Q: What does hybrid DFT (HSE06) give for orthorhombic BiAuCs2 (Cmcm)?
A: The average volume per atom is 45.4 Å^3/atom.